{"formula": "CaScF₅", "sg": "Immm", "xc": "DFT-HSE06", "theoretical minimum direct band gap [eV]": 9.06, "theoretical band gap with SOC [eV]": 9.06}